Calculated properties

| compound | symmetry | case | functional | adsorption energy of CO on a metal or metalloid ion [eV] |
|---|---|---|---|---|
| triclinic CuO14Sc2Ti5(01-2) surface | P-1, no. 2 | on: cation | r²SCAN+U | -0.59 |